Computed values

crystal; symmetry; theory; computed min. direct gap [eV]; computed band gap with SOC [eV]
MgHgSeS; R3m; HSE06; 1.24; 1.12